## ferroelectric LiNbO3 (R3c), interstitial titanium atom (Ti_i)
DD-RSH-CAM results
zero-phonon line for hole capture in charge state +3: 3.93 eV
relaxation energy E_rel (hole capture, initial charge +3): 1.31 eV
mean phonon energy of the q → q + 1 hole-capture transition with q = +3: 78 meV
lower bound on the electron–phonon coupling strength (Huang–Rhys S) for hole capture at defect charge +3: 16.8
classical energy barrier for hole capture by multiphonon emission at charge +3: 1.31 eV
PL peak position for radiative hole capture by the +3 charge state: 2.62 eV